Crystal	Symmetry	Case	Method	Remark	Result	experimental value
CuMg30NiO32	P4/mmm, tetragonal	-	r2SCAN+U	-	Ni quadrupolar coupling constant CQ (absolute value) 0.418 MHz; frequency of the uppermost Ni NQR line 0.209 MHz	-
Mn2Co2Ni5	C2/m	-	r²SCAN	-	DOS within ~0.4 eV of EF 0.758 states/eV per atom; spin polarization P close to the Fermi level -61.72 %; highest spin magnetic moment among all atomic sites 3.621 Bohr magnetons	-
TiRhCoZn	F-43m	-	SevenNet-0 (machine-learned potential)	-	softest optical mode frequency at q = 0 (negative if unstable) 112.9 cm^-1	-
NaMgF3	Pnma	at 300 K	r²SCAN	-	50% thermal conductivity accumulation frequency at 100 nm grain size 103 cm^-1; 90% thermal conductivity accumulation frequency at 100 nm grain size 411 cm^-1	-
VO(S2O7)(SO4)	P-1, triclinic	(001) facet, terminated by O over 2 O, from the bulk band edges	HSE06	The electron affinity lies outside the usual range, so it may be wrong	E_vac − E_CBM 9.13 eV	-
PbS	Cmcm, orthorhombic	missing sulfur atom (V_S), in the growth that favours it most	r2SCAN+rVV10 with HSE06 band edges	further charges may be stable	defect formation energy at mid-gap 0.61 eV	-
C7H12N4O3S	P21	-	HSE06	-	computed Eg^dir 4.22 eV; computed Eg^SOC 4.22 eV	-
thortveitite (Sc2Si2O7)	C2/m, monoclinic	-0.5% uniaxial strain along [001]	r²SCAN	-	softest optical mode frequency at q = 0 (negative if unstable) 139.1 cm^-1; orientationally averaged electronic relative permittivity εr,∞ 3.336; long-wavelength index of refraction (isotropic average) 1.826	unstrained Sc2Si2O7 (C2/m): refractive index 1.754 (at 589 nm, least principal value)
Fe(110) on Ni2Si(210) (Co2Si structure)	-	-	r2SCAN+rVV10	-	work of interfacial separation per unit area 4.38 J m⁻²; effective work of adhesion min(W_sep, 2γ_metal) 4.38 J m⁻²; Young's contact angle 57 °; interfacial spacing d 1.85 Å	-
RnF4	P21/c	-	r2SCAN+rVV10 shifted to the HSE06 gap	-	n (E ∥ b, λ = 589 nm) 1.62; principal refractive index at 589 nm (17° from a) 1.86; n(589 nm) at 11° from c 1.95	-
tetragonal HfSiO4 (110) grown on tetragonal RuO2 (100)	-	-	r2SCAN+rVV10	this method missed its lab check	bulk-crystal DC dielectric constant of the film material in the thickness direction 11.4; bulk electronic dielectric constant of the film material normal to the interface 3.66	-
Ba5SnTe6	C2/m, monoclinic	antisite tin on the barium sublattice (Sn_Ba), site 4g at 0 0.33 0, in the growth that favours it most	r2SCAN+rVV10 with HSE06 band edges	further charges may be stable	defect formation energy at mid-gap 0.15 eV	-
K2EuBe2F8	R-3m	-	r²SCAN	-	electron effective mass 0.60 m0	-
K2MgPuO6	Fm-3m, cubic	-	r²SCAN	-	distance to the convex hull 99 meV per atom; cohesive energy per atom 4.60 eV/atom; density 5.42 g cm⁻³; formation energy E_f calculated with spin–orbit coupling (SOC) -2.310 eV/atom	-
PdAg	Pmmn	-	r²SCAN	-	plasma frequency ωp 5.68 eV; Fermi velocity vF (rms) 7.77 ×10⁵ m/s; resistivity–mean free path product (ρλ) 12.5 ×10⁻¹⁶ Ω m²; minimum plasma frequency 5.55 eV; ħω_p (max) 5.83 eV; product of resistivity and electron mean free path along the most favourable axis 10.9 ×10⁻¹⁶ Ω m²	-
TiSn3O8	Immm, orthorhombic	oxygen-site nitrogen (N_O), site 4h at 0 0.2 0.5, in the growth that favours it most	r2SCAN with HSE06 band edges	-	ΔEf(q = +2) with the Fermi energy at the VBM 1.37 eV; ΔEf(q = 0) with the Fermi energy at the VBM 2.73 eV; ΔEf(q = -1) with the Fermi energy at the VBM 5.03 eV	-
Cu2MoSe4	P-42m, tetragonal	missing molybdenum atom (V_Mo), in the growth that favours it most	r2SCAN+rVV10 with HSE06 band edges	-	defect formation energy at mid-gap 1.81 eV	-
SrBi2Te4	R-3m, rhombohedral	-	r2SCAN+rVV10	-	distance to the convex hull 39 meV per atom; cohesive energy per atom 3.17 eV/atom; density 6.74 g cm⁻³; formation energy E_f calculated with spin–orbit coupling (SOC) -0.674 eV/atom	-
Nb2V3Ir	P63/mmc, hexagonal	-	r²SCAN	-	volume 15.2 Å3/atom	-
double perovskite Eu2HoTaO6	-	at 300 K	r²SCAN	-	cubic force at classical thermal amplitudes (% of harmonic) 16; percentage contribution of four-phonon processes to the scattering of heat-carrying phonons 7; off-diagonal contribution to lattice thermal conductivity in percent 11	-
WO3	P212121, orthorhombic	-	r²SCAN	-	largest ωLO among the polar modes 1072 cm^-1	-
CdSO4	F-43m, cubic	-	r²SCAN	-	magnetization M 0.00 Bohr magnetons per atom	-
KFe(HPO3)2	P63mc, hexagonal	-	r2SCAN+U	-	electron density-of-states effective mass 12 m0; Nc at 300 K 1e+21 per cm³; energy difference from the first conduction band to the next with the same spin 0.00 eV; hole effective mass 2.0 m0; density of states effective mass of holes 3.7 m0; effective DOS Nv (T = 300 K) 1.8e+20 per cm³	-
TbCoSi	Pnma, orthorhombic	-	r²SCAN	metallic, and in good metals electrons carry most of the heat	bulk-to-shear modulus ratio 1.47; longitudinal speed of sound 4.68 km s⁻¹; transverse sound velocity 2.80 km s⁻¹; average elastic wave velocity vm 3.09 km s⁻¹; Debye temperature θD 361 K; minimum lattice thermal conductivity 0.88 W/(m K)	-